Calculated properties

Ca2IBr3 (P-3m1, trigonal) by DFT (r2SCAN) => r2SCAN gap without SOC 4.58 eV
Ba2LaNpO6 (P2_1/c, monoclinic) by r2SCAN+U => theoretical lowest direct bandgap 1.79 eV, theoretical band gap in the presence of spin-orbit coupling 1.58 eV
Cd2UO5 (C2/c) by DFT (r2SCAN) => density 7.70 g/cm^3, decomposition energy (negative if stable) 22 meV/atom, atomization energy per atom 5.01 eV atom⁻¹
Ni6In2Sn4BiSb (P1, triclinic) by N12 (remark: doubtful: it includes the strain energy of another functional's geometry) => formation enthalpy -0.30 eV atom⁻¹
BaAgScF6 (P-31c, trigonal) by DFT (r2SCAN) => stiffness coefficient c11 73.2 GPa, stiffness coefficient c12 56.9 GPa, stiffness coefficient c13 42.6 GPa, stiffness coefficient c33 48.1 GPa, stiffness coefficient c44 25.2 GPa, stiffness coefficient c15 5.8 GPa
Gd2W2O9 (P-1, triclinic), absolute temperature 300 K by DFT (r2SCAN) => phonon frequency at 50% of cumulative κ_lat (grain size 100 nm) 53 cm^-1, phonon frequency at 90% of cumulative κ_lat (grain size 100 nm) 293 cm^-1
BaRh2In (R-3m) by DFT (r2SCAN) => shear modulus 26.4 GPa, modulus of elasticity in tension 70.2 GPa, Poisson's ratio ν 0.33, density 7.34 g/cm^3, bulk modulus 60.8 GPa, universal anisotropy index A^U 3.2
C6H8N10O10 (P-1, triclinic) by HSE06+D3 => theoretical lowest direct bandgap 3.601 eV
Pd/AlP(001) interface by r2SCAN with HSE06 band edges (remark: this method failed a lab check: a barrier's change between two contacts on one III–V crystal; this method failed a lab check: a barrier's change between two nitrides or other such compounds on Si or Ge) => electron Schottky barrier 0.867 eV, hole Schottky barrier 1.39 eV
ZrNi2Be3 (Cmmm, orthorhombic), (001) surface, spin polarization neglected by DFT (r2SCAN) => surface energy 2.37 J m⁻²
CsNi(CN)2Cl (I4/mmm, tetragonal) by DFT (r2SCAN) => average on-site force constant of Cs 19 N/m, average on-site force constant of Ni 276 N/m, average on-site force constant of C 731 N/m, average on-site force constant of N 672 N/m, average on-site force constant of Cl 44 N/m
CoV2O6·2H2O (Pnma, orthorhombic) by r2SCAN+U => E above hull 0.0 meV/atom, density 2.76 g/cm^3
ThCr2B6 (Immm, orthorhombic) by DFT (r2SCAN) => imaginary part of the dielectric constant due to interband transitions at 3 eV 11, imaginary part of the dielectric constant due to interband transitions at 5 eV 11
TiN(001) in contact with ZnTiO3(10−14) (ilmenite structure) by r2SCAN+rVV10 with HSE06 band edges => electron Schottky barrier 0.68 eV
Cr2Te2BrCl (Pmm2, orthorhombic) by r2SCAN+rVV10 => n(Cr 3d) per atom summed over filled states 4.8, DOS-weighted average of E − E_F over occupied Cr 3d states -2.30 eV, n(Te 5s) per atom summed over filled states 1.8, DOS-weighted average of E − E_F over occupied Te 5s states -11.19 eV, n(Te 5p) per atom summed over filled states 4.4, DOS-weighted average of E − E_F over occupied Te 5p states -2.76 eV
PdAsSe (P2_1/c, monoclinic) by DFT (r2SCAN) => colour parameter L* 75, a* 0.00, yellowness (b*) -3, C* 3
La3Ni3Sb4 (I-43d, cubic) by DFT (r2SCAN) => unscreened Drude plasma energy 1.33 eV, first (lowest) plasmon energy 14.40 eV, opaque-surface solar absorptance α_sol 55 %, luminous transmittance T_lum for a 10 nm thin film 30 %, mean ε2 over 800–2500 nm (interband only, no Drude term) 18
Ca5AuPb4 (P4/mmm, tetragonal) by DFT (r2SCAN) => n(Au 5d) per atom summed over filled states 9.8, DOS-weighted average of E − E_F over occupied Au 5d states -4.59 eV, n(Pb 6s) per atom summed over filled states 1.8, DOS-weighted average of E − E_F over occupied Pb 6s states -8.54 eV, n(Pb 6p) per atom summed over filled states 3.5, DOS-weighted average of E − E_F over occupied Pb 6p states -1.83 eV
Sn3Pb2Si3 (P3m1, trigonal) by DFT (PBEsol) (remark: without LO-TO splitting) => highest optical phonon frequency at Γ 321 cm^-1
Fe3Au (Pm-3m, cubic), double counting: fixed, bands: r2scan, kelvin: 600 by r2SCAN+DMFT at 600 K with a fixed double counting, paramagnetic => PM-state E_gap (DMFT) 0.0 eV, largest long-lived local moment along one axis in paramagnetic DMFT 2.08 Bohr magnetons, largest single-axis instantaneous local moment from dynamical mean-field theory 2.52 Bohr magnetons
Mg2(BO3)F (Pnma), (110) surface, ending in half a plane of O over B by DFT (r2SCAN) => filled surface-state position with respect to the VB maximum 0.34 eV, energy of the lowest unoccupied surface state below the CBM 0.68 eV, isotropic surface stress f (tensile positive) 1.2 N/m
In2B2PAs3 (Cm, monoclinic), (010) surface, 5.6 Å thin film by DFT (PBEsol) (remark: doubtful: the gap is so narrow that the bands may be crossed or inverted) => theoretical energy band gap 0.08 eV
IrPdCuGa (F-43m, cubic) by DFT (r2SCAN) => ε′(633 nm) -2.1, Im(ε) at 633 nm 18
Rb4PbBr6 (R-3c) by r2SCAN+rVV10 => shear modulus 8.6 GPa, modulus of elasticity in tension 21.8 GPa, Poisson's ratio ν 0.27, density 4.15 g/cm^3, bulk modulus 15.5 GPa, universal anisotropy index A^U 0.27
La6TeO12 (R-3, rhombohedral) by DFT (r2SCAN) => mean Bader basin volume V_Bader of La 19.0 Å3, mean Bader basin volume V_Bader of Te 9.1 Å3, mean Bader basin volume V_Bader of O 15.3 Å3
NiMn2N2 (C2/m, monoclinic) by DFT (r2SCAN) => product of resistivity and electron mean free path along the least favourable axis 42.0 ×10⁻¹⁶ Ω m²
YMgRu (P21/c) by DFT (r2SCAN) => electronic density of states at the Fermi level N(E_F) 0.68 per eV per atom
Ba2RhTeO6 (R-3m), holes by HSE06 + spin-orbit coupling => maximum PF/τ at 300 K with a Seebeck coefficient of at least 100 μV/K in magnitude 4.9 ×10¹⁰ W/(m K² s), maximum PF/τ at 600 K with a Seebeck coefficient of at least 100 μV/K in magnitude 9.3 ×10¹⁰ W/(m K² s)
Pr3InO (Pm-3m, cubic) by DFT (r2SCAN) => ratio of absorption cross-section to particle volume for a small sphere suspended in water at wavelengths of 400 to 700 nm 18 μm²/μm³, ratio of absorption cross-section to particle volume for a small sphere suspended in water at wavelengths of 700 to 1350 nm 5.6 μm²/μm³
Rb2Ac2HfS6 (C2/m) by r2SCAN+rVV10 => E above hull 73 meV/atom, atomization energy per atom 5.17 eV atom⁻¹, density 4.71 g/cm^3, E_form (SOC) -2.037 eV atom⁻¹
amorphous SiO2/predominantly crystalline HfO2 with an oxide layer of 50% lutetium and 50% vanadium by DFT (r2SCAN) (remark: a learned potential made the glass) => ΔV_T -0.132 V, additional thickness 3.034 angstrom, energy per cation relative to the crystalline oxide -0.055 eV
SrCaTeSe (R3m, rhombohedral), substitutional iron impurity at the calcium site by r2SCAN+rVV10 with HSE06 band edges => unpaired-electron count n_unp at a net charge of +1 5, unpaired-electron count n_unp at a net charge of 0 4, unpaired-electron count n_unp at a net charge of -1 3